First-principles data

Ca2 N1 P1 Zn1 (P2₁/m, no. 11)
functional: r2SCAN
1D u_rms(Ca) at 0 K: 0.049 Å
1D u_rms(Zn) at 0 K: 0.044 Å
1D u_rms(P) at 0 K: 0.053 Å
1D u_rms(N) at 0 K: 0.059 Å

sarcopside-type nickel phosphate (P2₁/c, no. 14), (101)-oriented surface, terminated by 2 O, with P beneath, from the bulk band edges
functional: HSE06
surface ionization potential: 9.18 eV

Cd1 Cl6 In1 K1 (P312, no. 149)
functional: HSE06
remark: doubtful: it includes the strain energy of another functional's geometry
formation energy per atom: -1.44 eV atom⁻¹

D022 VPd3 (I4/mmm)
functional: r2SCAN
absorptive part of the interband relative permittivity at 3 eV: 18
absorptive part of the interband relative permittivity at 5 eV: 5.4

Au1 Ba2 Pt2 Sr2 Zn1 (P-6m2, no. 187), (2,2) superlattice
functional: r²SCAN+SOC
remark: doubtful: it includes the strain energy of another functional's geometry
formation energy per atom: -0.63 eV atom⁻¹

Cr1 Hf2 K2 Se6 (C2/m, no. 12)
functional: HSE06
computed minimum direct band gap: 1.34 eV
computed energy gap including spin-orbit interaction: 1.27 eV

C20H20Cu5N6O14 (P-1)
functional: r²SCAN+rVV10
B/G: 1.95
longitudinal acoustic velocity: 3.93 km/s
shear wave velocity: 2.17 km/s
average sound velocity: 2.42 km/s
Debye temperature θ_D: 340 K
κ_L,min: 1.0 W m-1 K-1

Na3LiMo2O6 (P-1)
functional: r²SCAN+U
hole mass 8° off [1−10]: 2.4 m_0
m_h at 19° to the (001) plane normal: 8.8 m_0
hole mass 9° off [111]: 14 m_0

BaYAgTe3 (Cmcm), Co on Y's site, in the growth that favours it most
functional: r²SCAN+rVV10 with HSE06 band edges
remark: further charges may be stable
defect formation energy with E_F halfway between the VBM and CBM: 1.32 eV

FeF4 (R-3c)
functional: r²SCAN+U
largest atomic magnetic moment: 3.19 Bohr magnetons
volume magnetization μ_0M: 0.00 T
energy of the lowest non-ferromagnetic order relative to the ferromagnetic state: -16 meV per magnetic atom

zircon-type scandium phosphate
functional: r2SCAN
average Bader volume per Sc atom: 8.1 Å^3
average Bader volume per P atom: 2.7 Å^3
average Bader volume per O atom: 13.0 Å^3

hafnium oxide (Pca2₁, no. 29), complex formed by a vacant hafnium site and a titanium dopant on a hafnium site
functional: PBE0
remark: the host may rearrange around Ti_Hf–v_Hf(-1); Ti_Hf–v_Hf can rearrange into a lower defect; the host may rearrange around v_Hf(-1); v_Hf can rearrange into a lower defect
E_bind (positive if bound) for (Ti_Hf-Vac_Hf)⁻¹ from Ti_Hf⁰ + Vac_Hf⁻¹: 0.47 eV

Pd1 V1 (Pmma, no. 51), uniaxial strain ε = -0.75% along [100]
functional: MEAM (force field)
lowest optical phonon frequency at Γ (imaginary shown as negative): 118.4 cm⁻¹

Ac1 Ba1 F8 Rb2 (I-4m2, no. 119)
functional: r2SCAN
formation energy per atom: -3.49 eV atom⁻¹

Pt1 V5 (Cmmm, no. 65)
functional: LDA (VWN)
DOS near E_F (about ±0.2 eV): 0.875 states/eV per atom

ordered AlSb₀.₂₅P₀.₇₅ (Amm2, no. 38)
functional: r²SCAN+rVV10
compression modulus: 80 GPa

La2IrSi (P21/m)
functional: r2SCAN
absorptive part of the interband relative permittivity at 0.5 eV: 49
absorptive part of the interband relative permittivity at 0.75 eV: 29
absorptive part of the interband relative permittivity at 1 eV: 25
absorptive part of the interband relative permittivity at 1.25 eV: 25
absorptive part of the interband relative permittivity at 1.5 eV: 21
absorptive part of the interband relative permittivity at 2 eV: 16

ordered Mg₀.₈Zn₀.₂O (C2/m, no. 12), vacant oxygen site, 4i site at (0.4, 0, 0.1)
functional: r²SCAN with HSE06 band edges
remark: further charges may be stable
charge-state transition level (+2/+1) referenced to the VBM: 2.54 eV
charge-state transition level (+2/+1) under the CBM: 2.86 eV
charge-state transition level (+1/0) referenced to the VBM: 3.05 eV
charge-state transition level (+1/0) under the CBM: 2.35 eV

NpSb3S6 (P21/m)
functional: r²SCAN+rVV10
average Bader charge of Np: 1.88 e
average Bader charge of Sb: 1.26 e
average Bader charge of S: -0.94 e

Ir1 Pt3 Te8 (C2/m, no. 12)
functional: r²SCAN+rVV10
Drude plasma frequency: 3.55 eV
√⟨v_F²⟩: 8.09 ×10⁵ m/s
bulk resistivity × electron mean free path: 33.7 ×10⁻¹⁶ Ω m²
ħω_p,min: 2.84 eV
max. plasma freq.: 3.88 eV
ρλ product along the best axis: 28.5 ×10⁻¹⁶ Ω m²

Li5CuS3 (Imm2), Ni on Cu's site
functional: the study of a defect (r²SCAN, along one configuration coordinate)
RT width of the acceptor PL band: 0.38 eV
Huang–Rhys parameter S of the defect center: 7.7

Au1 Ge1 Te1 (P2₁/c, no. 14)
functional: r²SCAN+rVV10
density of states at the Fermi level: 0.33 per eV per atom

S8 Sr1 Ta4 (C2/m, no. 12)
functional: r2SCAN
number of electrons in occupied 5d states per Ta atom: 3.8
number of electrons in occupied 3p states per S atom: 4.6
mean energy of the filled sulfur 3p states measured from the valence band edge: -3.73 eV

Co1 Rh1 Zr2 (P2₁/m, no. 11)
functional: r2SCAN
partial DOS of Zr 4d states at E_F per eV and Zr atom: 0.52
partial DOS of Co 3d states at E_F per eV and Co atom: 0.41
partial DOS of Rh 4d states at E_F per eV and Rh atom: 0.17